Calculated properties

MoGaOF2 (space group P4/mmm)
functional: r²SCAN
unit cell volume: 70.26 Å³
number of atoms in the cell: 5
volume per atom: 14.05 Å³

BaSrGa4 (space group F-43m)
functional: MACE-MPA-0 (machine-learned potential)
unit cell volume: 588.1 Å³
number of formula units Z: 4

ZnTiN2 (space group Pna21)
functional: HSE06
unit cell volume (Z = 4): 191.7 Å³
volume per atom: 11.98 Å³

tetragonal MoNi2Si2 (space group P4/mbm)
functional: r²SCAN
unit cell volume (Z = 2): 118.4 Å³
volume per atom: 11.84 Å³

trigonal CsRbZn2As2 (space group P-3m1)
functional: PBEsol+D3(BJ)
unit cell volume: 164.4 Å³
number of formula units Z: 1

tetragonal Y2GaAl (space group P4/mmm)
functional: r²SCAN
unit cell volume: 92.16 Å³
number of formula units Z: 1

ScRuNiSn (space group F-43m)
functional: PBEsol
unit cell volume (16 atoms): 247.0 Å³

orthorhombic VRh (space group Cmmm)
functional: r2SCAN+SOC
unit cell volume (Z = 4): 107.1 Å³

tetragonal Ta3Cd2 (space group I4/mmm)
functional: r²SCAN
unit cell volume (Z = 2): 192.1 Å³

rhombohedral Ga2SeTe2 (space group R-3m)
functional: LDA
unit cell volume (hexagonal axes, 15 atoms): 350.2 Å³
volume per atom: 23.35 Å³

alpha-Si3N4
functional: MACE-MPA-0 (machine-learned potential)
unit cell volume (28 atoms): 298.0 Å³

hexagonal CoNiAl6 (space group P-6m2)
functional: r²SCAN
unit cell volume: 111.1 Å³
number of formula units Z: 1

rhombohedral Co3PdFe3 (space group R3)
functional: PET-OMat-S (machine-learned potential)
unit cell volume (hexagonal axes, 21 atoms): 251.8 Å³

cubic Mg4Rh7As6 (space group Im-3m)
functional: r²SCAN
unit cell volume: 528.4 Å³
number of atoms in the cell: 34

hexagonal Sc2Pd (space group P-62m)
functional: r²SCAN
unit cell volume (Z = 3): 186.5 Å³

cubic Zr4C (space group Pm-3m)
functional: PBEsol
unit cell volume: 95.82 Å³
number of atoms in the cell: 5
volume per atom: 19.16 Å³

SrPtP (space group P63/mmc)
functional: r²SCAN
unit cell volume: 131.9 Å³
number of formula units Z: 2

tetragonal YPd5Au2 (space group I4/mmm)
functional: r²SCAN
unit cell volume: 267.2 Å³
number of atoms in the cell: 16

tetragonal ScFe2Rh5 (space group I4/mmm)
functional: PBE
unit cell volume (Z = 2): 227.0 Å³

trigonal ScZr2O2 (space group P-3m1)
functional: r²SCAN
unit cell volume: 69.95 Å³
number of atoms in the cell: 5

BaGe2 (space group P6/mmm)
functional: PBEsol
unit cell volume: 82.28 Å³
number of formula units Z: 1

monoclinic BaAu2SiSe2Te2 (space group C2)
functional: PET-OMat-S (machine-learned potential)
unit cell volume: 505.2 Å³
number of formula units Z: 2
volume per atom: 31.58 Å³

rhombohedral Ca3TbAu2As4 (space group R-3m)
functional: r²SCAN
unit cell volume (hexagonal axes): 713.7 Å³
number of formula units Z: 3

orthorhombic Cu2GeSe3 (space group Cmc2_1)
functional: HSE06
unit cell volume: 525.4 Å³
number of formula units Z: 4